According to GGA-PBEsol, Ti$_2$PbBaO$_6$ (P4/mmm) has a cell volume V of 123.5 Å³ and a number of atoms in the cell of 10.

At the GGA-PBEsol level, Al$_2$Ga$_2$SbBi$_3$ (Pm) shows a cell volume V of 211.9 Å³ and a number of formula units Z of 1.